Calculated properties

La2MgIr3As4 in P-4m2 was studied in r2SCAN, where its As 4s orbital occupancy per atom equals 1.6, its occupied As 4s band center relative to the Fermi level equals -11.95 eV, its As 4p orbital occupancy per atom equals 3.6 and its occupied As 4p band center relative to the Fermi level equals -4.32 eV.
Within r2SCAN, Na2S6SeV3 in #38 is found to have an effective mass of electrons of 0.64 m₀.
Within r2SCAN, CoNSr in #123 is found to have an atomic volume of 17 Å3/atom.
RbCu2SnF8 in P-1 was studied in r2SCAN, where its unsigned on-site spin magnetic moment (Cu, w/ SOC) equals 0.42 Bohr magnetons and its net spin moment μS from a spin-orbit calculation equals 0.99 μB per formula unit.
The (001) surface of orthorhombic perovskite LaO3Y (outermost layer 2 O, subsurface O) was studied in r2SCAN, where its occupied surface-state energy relative to the VBM equals 0.26 eV, its depth of empty surface states below the conduction band minimum equals 0.98 eV and its azimuthally averaged tensile surface stress equals 2.0 N/m.
AsBr3Sr3 in #221 was studied in r2SCAN, where its formation energy from the elements equals -2.1 eV atom⁻¹.
BeFeGe2O6 in #15 was studied in r2SCAN+U shifted to the HSE06 gap, where its absorption threshold for vertical transitions at α = 1 μm⁻¹ equals 4.83 eV, its calculated absorption threshold measured from the band-gap energy equals 1.96 eV, its absorption threshold for vertical transitions at α = 10 μm⁻¹ equals 5.66 eV, its direct optical absorption coefficient α at λ = 589 nm equals 0.00 per μm and its theoretical maximum power conversion efficiency of a 0.5 μm thick solar cell from direct absorption equals 0.2 %.
Within r2SCAN+rVV10, orthorhombic P2Si in #55 (at 300 K) is found to have a cubic-to-harmonic force ratio in percent at classical thermal displacements of 14, a percentage of the inverse lifetime of heat-carrying phonons due to four-phonon collisions of 7 and a percentage of lattice thermal conductivity from wave-like tunnelling of 0.00.
Within r2SCAN, La2RhPdAs2O2 in P-4m2 is found to have an EFG Vzz (As) of 1.61 ×10²¹ V/m², an EFG asymmetry parameter η at the As site of 0.18, an As NQCC (absolute value) of 12.1 MHz and a highest As NQR frequency of 6.07 MHz.
Within r2SCAN with spin–orbit coupling, p-type carriers in rhombohedral BaCN2 is found to have a Seebeck coefficient S at T = 900 K and doping concentration 1e+18 cm⁻³ of 813 uV/K, a Seebeck coefficient S at T = 900 K and doping concentration 1e+19 cm⁻³ of 615 uV/K, a Seebeck coefficient S at T = 900 K and doping concentration 1e+20 cm⁻³ of 416 uV/K and a Seebeck coefficient S at T = 900 K and doping concentration 1e+21 cm⁻³ of 218 uV/K.
Within r2SCAN, ZrCo2 on ZnO(0001) is found to have a specific interface energy γi of -2.97 J/m2.
Nb on Hf's site next to Si on Hf's site in monoclinic HfO2 in P21/c was studied in r2SCAN, where its E_bind (Nb_Hf⁺ + Si_Hf⁺ → (Nb_Hf–Si_Hf)²⁺, positive if bound) equals 0.12 eV, its E_bind (Nb_Hf⁺ + Si_Hf⁰ → (Nb_Hf–Si_Hf)⁺, positive if bound) equals 0.36 eV, its E_bind (Nb_Hf⁰ + Si_Hf⁰ → (Nb_Hf–Si_Hf)⁰, positive if bound) equals 0.08 eV, its E_bind (Nb_Hf⁻ + Si_Hf⁰ → (Nb_Hf–Si_Hf)⁻, positive if bound) equals 0.20 eV and its E_bind (Nb_Hf⁻ + Si_Hf⁻ → (Nb_Hf–Si_Hf)²⁻, positive if bound) equals 0.01 eV.
Co2Pt in #62 was studied in r2SCAN, where its unsigned on-site spin magnetic moment (Co, w/ SOC) equals 2.09 Bohr magnetons, its unsigned on-site spin magnetic moment (Pt, w/ SOC) equals 0.35 Bohr magnetons and its net spin moment μS from a spin-orbit calculation equals 4.26 μB per formula unit.
Within r2SCAN+U, V2Si4O11 in P-1 (remark: the magnetic order is undecided) is found to have a maximum on-site magnetic moment of 1.46 Bohr magnetons, a saturation magnetization of 0.00 T and an energy of the lowest non-ferromagnetic order relative to the ferromagnetic state of 0.0 meV per magnetic atom.
Fd-3m C(100) on I-4 Cu2ZnSnS4(001) was studied in r2SCAN+rVV10, where its shortest distance across the interface equals 1.78 Å.
Within r2SCAN, CsGdO8S2 in #147 is found to have a K/μ of 1.04, a speed of sound (longitudinal) of 2.90 km/s, a S-wave velocity VS of 1.88 km/s, a mean acoustic wave velocity of 2.06 km/s, a θD of 233 K and a minimum phonon thermal conductivity of 0.54 W/(m K).
Within r2SCAN+DMFT at 600 K with a fixed double counting, paramagnetic, with an assumed rate for phonons, Mn3Pd in #115 is found to have a DMFT resistivity at 600 K of 138 μΩ-cm and a paramagnetic DMFT Seebeck coefficient at 600 K of -1 uV/K.
Within r2SCAN with HSE06 band edges, a F substitutional on O in tetragonal MoO4Sr (in the growth that favours it most) is found to have a formation energy (charge +1, Fermi level at VBM) of -2.31 eV and a formation energy (charge 0, Fermi level at VBM) of 1.45 eV.
F6LiP in #148 was studied in r2SCAN, where its wavenumber of the highest-lying longitudinal polar phonon equals 934 cm^-1.
CaLi2Mg10 in #69 was studied in r2SCAN, where its reflectivity for light of wavelength 450 nm equals 82 %, its reflectivity for light of wavelength 550 nm equals 82 %, its reflectivity for light of wavelength 633 nm equals 82 % and its reflectivity for light of wavelength 650 nm equals 82 %.
ordered Zr0.5Ti0.5MnGe in #26 was studied in r2SCAN, where its shear elastic modulus equals 82 GPa and its Young's modulus of elasticity equals 199 GPa.
Within HSE06, P in an interstitial position in alpha-N4Si3 (remark: further charges may be stable) is found to have a free-to-bound emission linewidth at room temperature (hole capture in charge state -1) of 0.72 eV.
Within PBEsol, the (010) surface of ClH2O2Yb in #11 (5.3 Å film) (remark: doubtful: the average over energy may be far from the value at the Fermi level itself, and can even change the other way) is found to have a density of states N(E) averaged over approximately EF ± 0.2 eV of 3.224 states/eV per atom.
Within r2SCAN+rVV10, K3Sc3PaS8 in R-3m is found to have an in-plane (ab) electron effective mass of 0.99 m₀ and an electron effective mass along the c axis of 0.98 m₀.